crystal	symmetry	method	electron DOS mass m_de [mₑ]	effective density of states in the conduction band at 300 K [per cm³]	energy difference between the first and second conduction bands [eV]	m_h* [mₑ]	valence band DOS mass [mₑ]	effective valence band density of states (300 K) [per cm³]
GaGeNSr2	P2_1/m	r²SCAN	1.5	4.8e+19	0.00	0.22	0.56	1e+19
K3NaSe4	Immm	r2SCAN+rVV10	1.7	5.3e+19	0.19	1.6	1.7	5.4e+19